DFT results

* CaMo(PO4)2 (C2/m): r2SCAN+U net magnetization 0.00 μB per atom
* Mn₄Al₃Si (manganese aluminum silicide) (P4/mmm), (001) plane strained biaxially by +2.25%, remaining dimensions unchanged: DFT-PBEsol net magnetization 0.78 μB per atom
* TcCsH₂F₈ (P1̄): DFT (r2SCAN) net magnetization 0.17 μB per atom
* CuHgInTe₃ (copper mercury indium telluride) (I4̄2d): r2SCAN+rVV10 net magnetization 0.00 μB per atom